According to r2SCAN meta-GGA, Co2HfGa in P4/mmm (-1.5% biaxial strain in the (001) plane) has a lowest Γ-point phonon frequency excluding acoustic modes (imaginary reported as negative) of 111.0 cm-1.